Computed values

1. Co5PtS8 (space group F-43m): r2SCAN Co 3d contribution to N(E<sub>F</sub>) in states per eV per Co atom 0.38, Pt 5d contribution to N(E<sub>F</sub>) in states per eV per Pt atom 0.78, S 3p contribution to N(E<sub>F</sub>) in states per eV per S atom 0.24